DFT results

## Ni4HfAsP in Cmmm, no. 65
r2SCAN results
unit cell volume (Z = 4): 349.0 Å³

## Sn8Ge7WF48 in Fmmm, no. 69
r2SCAN0 results
unit cell volume (Z = 4): 4672 Å³